DFT results

1. Bi3(Se2O5)(SeO3)3F (P21): r2SCAN effective longitudinal optical phonon frequency 47 meV
2. Zn3V2TeO10 (P21/c, No. 14): r2SCAN effective longitudinal optical phonon frequency 51 meV
3. AlSiAsS (P3m1, No. 156): r²SCAN+rVV10 and r²SCAN effective longitudinal optical phonon frequency 51 meV
4. K2CuVS4 (Fddd, No. 70): r²SCAN+rVV10 and r²SCAN effective longitudinal optical phonon frequency 23 meV
5. Ba2CaUO6 (P21/c, No. 14): r2SCAN effective longitudinal optical phonon frequency 51 meV
6. C18H6Mg3O12 (R-3, No. 148): r²SCAN+rVV10 and r²SCAN effective longitudinal optical phonon frequency 62 meV
7. RbAgHfTe3 (P21/m, No. 11): r²SCAN+rVV10 and r²SCAN effective longitudinal optical phonon frequency 17 meV
8. potassium monophosphide (KP) (P212121, No. 19): r²SCAN+rVV10 and r²SCAN effective longitudinal optical phonon frequency 19 meV
9. BaGa2GeSe6 (P1): r²SCAN+rVV10 and r²SCAN effective longitudinal optical phonon frequency 16 meV
10. Mg2Ge2As3P (C2, No. 5): r2SCAN effective longitudinal optical phonon frequency 40 meV
11. CuHg2BS4 (I-4): r2SCAN effective longitudinal optical phonon frequency 20 meV
12. HfTeO5 (C2/c, No. 15): r2SCAN effective longitudinal optical phonon frequency 72 meV
13. K2La2Ti3O10 (I4/mmm, No. 139): r2SCAN effective longitudinal optical phonon frequency 60 meV
14. In2AsP (I-42d): r²SCAN+rVV10 and r²SCAN effective longitudinal optical phonon frequency 36 meV
15. YBiV2O8 (I-4m2): r2SCAN effective longitudinal optical phonon frequency 52 meV
16. Sr2CaMoO6 (P21/c): r2SCAN effective longitudinal optical phonon frequency 69 meV
17. ZnBeGe2N4 (I-4, No. 82): r2SCAN effective longitudinal optical phonon frequency 96 meV
18. HfZrON2 (I4mm, No. 107): r2SCAN effective longitudinal optical phonon frequency 92 meV
19. W2MoTe2Se4 (P3m1): r²SCAN+rVV10 and r²SCAN effective longitudinal optical phonon frequency 31 meV
20. IrSiSe (P21/c, No. 14): r2SCAN effective longitudinal optical phonon frequency 45 meV
21. ordered W0.5Mo0.5Se2 (Cmm2, No. 35): r²SCAN+rVV10 and r²SCAN effective longitudinal optical phonon frequency 34 meV
22. Mg3Ga2Se6 (R3): r²SCAN+rVV10 and r²SCAN effective longitudinal optical phonon frequency 32 meV